Formula & Space group & Functional & Spectral reflectance R(λ) at 450 nm [%] & Spectral reflectance R(λ) at 550 nm [%] & Spectral reflectance R(λ) at 633 nm [%] & Spectral reflectance R(λ) at 650 nm [%] \\
\hline
Sr2Rh3Ge2 & Pmma & r²SCAN & 52 & 49 & 52 & 53 \\
Rh5Cu5B2 & F-43m & r²SCAN & 57 & 60 & 61 & 62 \\
Nb$_{2}$Ti$_{2}$SrO$_{6}$ & P4/mmm & r²SCAN+U & 36 & 39 & 40 & 40 \\
ZnRuP & Pnma & r²SCAN & 47 & 48 & 45 & 45 \\
Pt$_{5}$GeSi & P4/mmm & r²SCAN & 63 & 64 & 65 & 65 \\
Sn$_{4}$RuLa$_{2}$ & Amm2 & r²SCAN & 47 & 49 & 51 & 51 \\
DyS2 & P4/nmm & r²SCAN & 13 & 43 & 61 & 62 \\
Al$_{3}$Ag$_{2}$La$_{2}$ & C2/m & r²SCAN & 57 & 58 & 57 & 57 \\
Ti$_{3}$CSe & Cmcm & r²SCAN & 44 & 50 & 55 & 55 \\
PtPd$_{12}$Mg$_{3}$ & P4/mmm & r²SCAN & 60 & 62 & 68 & 70 \\
Al$_{3}$NiZr$_{3}$Ge$_{2}$ & P$\bar{6}$2m & r²SCAN & 48 & 49 & 53 & 54 \\
Pd$_{2}$YGeSi & I4mm & r²SCAN & 39 & 47 & 57 & 58 \\